Formula	Space group	Method	Isotropic Eliashberg Tc (r2SCAN) [K]
SrPd2Sn	R-3m	isotropic Eliashberg theory in r²SCAN	0.1